Computed values

Task: estimate the PET-OMat-S (machine-learned potential) result for CoNi₆RhRu₈ in No. 8.
Answer: cell volume 404.2 Å³, number of atoms in the cell 32 and volume per atom 12.63 Å³

Task: estimate the r2SCAN+U result for Cs2AuCrCl6 in I4/mmm.
Answer: cell volume 562.8 Å³, number of atoms in the cell 20 and volume per atom 28.14 Å³

Task: estimate the PET-OMat-S (machine-learned potential) result for FeNbPt₂ in No. 123.
Answer: cell volume 59.37 Å³ and number of formula units Z 1

Q: What does r2SCAN+U give for O₈P₂RaV in No. 12?
A: The cell volume is 336.5 Å³, the number of atoms in the cell is 24 and the volume per atom is 14.02 Å³.

Task: estimate the r2SCAN+rVV10 result for BrSSc in No. 156.
Answer: cell volume (Z = 1) 74.61 Å³

Task: estimate the DFT (PBEsol) result for CaCu₂O₄Si in No. 121.
Answer: cell volume (Z = 2) 185.3 Å³

Task: estimate the SevenNet-0 (machine-learned potential) result for Ga3P2Sb in P3m1.
Answer: cell volume 139.8 Å³ and number of atoms in the cell 6

Task: estimate the PET-OMat-S (machine-learned potential) result for AlBi₃Fe₂O₉ in No. 65.
Answer: cell volume 358.4 Å³ and number of formula units Z 2

Task: estimate the DFT (PBE) result for wurtzite AlAs in No. 186.
Answer: cell volume 94.24 Å³ and number of atoms in the cell 4

Q: What does r2SCAN+U give for Ba2NiHfO6 in P-3m1?
A: The cell volume (10 atoms) is 151.4 Å³.

Q: What does DFT (PBEsol) give for CaCr2O5 in P21/m (remark: not the ground state)?
A: The cell volume (Z = 2) is 191.4 Å³.

Q: What does DFT (r2SCAN) give for HoSiTi in No. 129?
A: The cell volume (Z = 2) is 122.0 Å³.